Simulation summary

compound & symmetry & method & result \\
\hline
B2 CsBr & - & DFT (PBEsol) & cell volume (2 atoms) 76.66 Å³ \\
Y$_{6}$ScBN$_{8}$ & P2/m, no. 10 & MACE-MPA-0 (machine-learned potential) & unit cell volume (Z = 1) 217.5 Å³; volume per atom 13.59 Å³ \\